Calculated properties

monoclinic PuNi4 [C2/m, monoclinic] was studied in r²SCAN, where its Fermi-level density of states g(E_F) in the presence of SOC equals 0.96 per eV per atom.